First-principles data

DFT-r2SCAN predicts that Y<sub>3</sub>Ru<sub>3</sub>Al (No. 63) has an optical reflectivity R at 450 nm of 54 %, an optical reflectivity R at 550 nm of 55 %, an optical reflectivity R at 633 nm of 58 % and an optical reflectivity R at 650 nm of 58 %.
DFT-r2SCAN predicts that BaLaSn (No. 139) has an optical reflectivity R at 450 nm of 44 %, an optical reflectivity R at 550 nm of 41 %, an optical reflectivity R at 633 nm of 40 % and an optical reflectivity R at 650 nm of 39 %.